Within GGA-PBEsol, Al₄AsP₃ [P4̄m2] is found to have a K0 of 83 GPa.